Calculated properties

1. Ga₂Al₄P₅As in P3m1, no. 156, (0001)-plane biaxial strain: -4.5%: r2SCAN threshold energy for strong absorption (10 per micrometer) 3.522 eV, reflectivity at 589 nm 26.92 %, index of refraction at 589 nm 3.157, imaginary refractive index (589 nm) 0.000, index of refraction at 193 nm 1.823, imaginary refractive index (193 nm) 2.991